We ran r2SCAN, harmonic, at constant volume on B2 InPd and found that its lattice specific heat at 298 K in the harmonic approximation (r2SCAN) is 48.8 J/(mol K).